First-principles data

Crystal	Space group	System	Functional	Remark	Result
CuAl2Si4O12	P-1	-	r2SCAN+U+rVV10	-	ΔE_f -2.88 eV per atom
cubic Fe(100)/cubic LaP(100)	-	-	r2SCAN+rVV10	this method failed a lab check: work of separation	work per unit area to separate the interface into two free surfaces 1.79 J/m^2
Ta5VSb2	P-4m2, no. 115	-	DFT (r2SCAN)	-	real part of the relative permittivity at 633 nm 7.3; imaginary part of the dielectric function at 633 nm 28
Ga2Al2As2O9	Pbam, no. 55	vanadium on the arsenic site	hybrid DFT (HSE06)	-	(+2/+1) double donor level above the valence band 0.15 eV; (+2/+1) double donor level below the conduction band 4.85 eV; (+1/0) donor level above the valence band 1.40 eV; (+1/0) donor level below the conduction band 3.60 eV; (0/-1) acceptor level above the valence band 4.15 eV; (0/-1) acceptor level below the conduction band 0.85 eV
MgGaF6	Fm-3m	-	DFT (r2SCAN)	-	theoretical bandgap energy 0.00 eV
AcBi2O4Br	P4/mmm, no. 123	-	hybrid DFT (HSE06)	-	theoretical direct gap E_g^dir 2.81 eV; theoretical SOC-corrected band gap 1.77 eV; theoretical minimum direct band gap with spin-orbit coupling 2.44 eV
amorphous Ti0.9B0.1O1.95 on a 4H-SiC substrate	-	-	dielectric-dependent PBE0	a learned potential made the glass	theoretical gate dielectric bandgap 4.667 eV
BaAuAs2	Cmcm, no. 63	-	r2SCAN+rVV10	-	bulk modulus K 68 GPa